Calculated properties

crystal & symmetry & method & result \\
\hline
Y2ZnAl2 & Immm & DFT (r2SCAN) & unscreened plasma energy of free electrons 3.87 eV; least unscreened plasma energy over polarisations 2.42 eV; lowest plasmon 13.41 eV; plasmonic quality −ε1/ε2 at 633 nm 0.22; sunlight absorbed by an opaque piece 45 %; daylight through a 10 nm film 33 % \\
As4 Ca2 Pd3 Zn1 & P-4m2, No. 115 & DFT (r2SCAN) & unscreened plasma energy of free electrons 3.56 eV; least unscreened plasma energy over polarisations 2.88 eV; lowest plasmon 15.05 eV; plasmonic quality −ε1/ε2 at 633 nm 0.21; sunlight absorbed by an opaque piece 46 %; daylight through a 10 nm film 48 % \\
Mo2GaC MAX phase & - & DFT (r2SCAN) & unscreened plasma energy of free electrons 5.22 eV; least unscreened plasma energy over polarisations 3.69 eV; lowest plasmon 22.98 eV; plasmonic quality −ε1/ε2 at 633 nm 0.16; sunlight absorbed by an opaque piece 42 %; daylight through a 10 nm film 35 % \\
Ge4 La3 Mg7 & C2/m, No. 12 & DFT (r2SCAN) & unscreened plasma energy of free electrons 1.91 eV; least unscreened plasma energy over polarisations 1.72 eV; lowest plasmon 13.12 eV; sunlight absorbed by an opaque piece 46 %; daylight through a 10 nm film 22 %; width of hyperbolic range 0.00 eV \\
Y3Ni2Sn3 & Cmcm & DFT (r2SCAN) & unscreened plasma energy of free electrons 2.58 eV; least unscreened plasma energy over polarisations 2.09 eV; lowest plasmon 14.23 eV; sunlight absorbed by an opaque piece 50 %; daylight through a 10 nm film 30 %; width of hyperbolic range 0.00 eV \\
Ba1 O56 P4 W16 & C2/m, No. 12 & r²SCAN+U & unscreened plasma energy of free electrons 2.41 eV; least unscreened plasma energy over polarisations 0.10 eV; lowest plasmon 1.46 eV; width of clear window above plasmon 2.13 eV; sunlight absorbed by an opaque piece 61 %; daylight through a 10 nm film 98 % \\
Ca2 Ir1 La1 & Pnma, No. 62 & DFT (r2SCAN) & unscreened plasma energy of free electrons 1.76 eV; least unscreened plasma energy over polarisations 1.54 eV; lowest plasmon 11.31 eV; plasmonic quality −ε1/ε2 at 633 nm 0.15; sunlight absorbed by an opaque piece 46 %; daylight through a 10 nm film 34 % \\
LaIr4Zn & P-6m2 & DFT (r2SCAN) & unscreened plasma energy of free electrons 3.40 eV; least unscreened plasma energy over polarisations 2.71 eV; lowest plasmon 14.24 eV; plasmonic quality −ε1/ε2 at 633 nm 0.22; sunlight absorbed by an opaque piece 37 %; daylight through a 10 nm film 20 % \\
Au4 Hf1 Ti1 & P4/mmm, No. 123 & DFT (r2SCAN) & unscreened plasma energy of free electrons 2.78 eV; least unscreened plasma energy over polarisations 1.42 eV; lowest plasmon 10.85 eV; sunlight absorbed by an opaque piece 50 %; daylight through a 10 nm film 22 %; width of hyperbolic range 0.00 eV \\
Ge4 Ir1 Rh1 & C2/c, No. 15 & DFT (r2SCAN) & unscreened plasma energy of free electrons 5.67 eV; least unscreened plasma energy over polarisations 5.62 eV; lowest plasmon 20.37 eV; plasmonic quality −ε1/ε2 at 633 nm 0.57; sunlight absorbed by an opaque piece 35 %; daylight through a 10 nm film 32 % \\
B24 C1 Li2 & P-4n2, No. 118 & DFT (r2SCAN) & unscreened plasma energy of free electrons 2.51 eV; least unscreened plasma energy over polarisations 1.78 eV; sunlight absorbed by an opaque piece 68 %; daylight through a 10 nm film 76 %; width of hyperbolic range 0.12 eV; mean interband ε2 from 800 to 2500 nm 9.9 \\
Sb3 Se1 Y4 & Cmmm, No. 65 & r²SCAN+rVV10 & unscreened plasma energy of free electrons 3.62 eV; lowest plasmon 0.96 eV; width of clear window above plasmon 0.00 eV; sunlight absorbed by an opaque piece 63 %; daylight through a 10 nm film 39 %; width of hyperbolic range 0.00 eV \\
As2 Ba1 Ir2 & C2/c, No. 15 & DFT (r2SCAN) & unscreened plasma energy of free electrons 2.22 eV; least unscreened plasma energy over polarisations 1.86 eV; lowest plasmon 12.67 eV; sunlight absorbed by an opaque piece 53 %; daylight through a 10 nm film 35 %; width of hyperbolic range 0.00 eV \\
CaAg6Sn2 & P4/mmm & DFT (r2SCAN) & unscreened plasma energy of free electrons 5.49 eV; lowest plasmon 9.74 eV; plasmonic quality −ε1/ε2 at 633 nm 0.54; sunlight absorbed by an opaque piece 35 %; daylight through a 10 nm film 30 %; width of hyperbolic range 0.00 eV \\
Ag1 Pd6 Sn1 & P4/mmm, No. 123 & DFT (r2SCAN) & unscreened plasma energy of free electrons 5.15 eV; least unscreened plasma energy over polarisations 4.97 eV; plasmonic quality −ε1/ε2 at 633 nm 0.41; sunlight absorbed by an opaque piece 34 %; daylight through a 10 nm film 26 %; width of hyperbolic range 0.00 eV \\
Ag1 Bi2 Se4 & C2/m, No. 12 & r²SCAN+rVV10 & unscreened plasma energy of free electrons 2.67 eV; least unscreened plasma energy over polarisations 1.91 eV; lowest plasmon 15.69 eV; sunlight absorbed by an opaque piece 61 %; daylight through a 10 nm film 38 %; width of hyperbolic range 0.00 eV \\